sodalite-type Mg4P6N12S, substitutional lithium impurity at the magnesium site (LiMg) | HSE06 (remark: further charges may be stable) | transition level above valence band (0/-1) 0.86 eV | transition level below conduction band (0/-1) 5.49 eV